Calculated properties

r2SCAN meta-GGA gives W6AlSi (space group #200) a cell volume V (8 atoms) of 120.7 Å³.
EAM (force field) gives TaTi3Mo5 (space group #8) a cell volume V (Z = 2) of 295.2 Å³ and a volume per atom of 16.40 Å³.
r2SCAN meta-GGA gives Ba4MgTe5 (space group R-3m) a cell volume V (hexagonal axes, Z = 3) of 1204 Å³.
GGA-PBE predicts that PrPd2Si2 (space group #139) has a cell volume V of 181.3 Å³ and a number of formula units Z of 2.
MACE-MPA-0+D3(BJ) (machine-learned potential) predicts that BaSeS (space group #11) has a cell volume V of 180.5 Å³, a number of formula units Z of 2 and a volume per atom of 30.09 Å³.
r2SCAN+D4 gives VAu2 (space group #63) a cell volume V (Z = 4) of 198.0 Å³.
GGA-PBEsol predicts that Sr2FeVO6 (space group P4/mmm) has a cell volume V of 111.2 Å³, a number of atoms in the cell of 10 and a volume per atom of 11.12 Å³.
rev-vdW-DF2 predicts that NaLa2BiSeS (space group #156) has a cell volume V (Z = 1) of 178.3 Å³.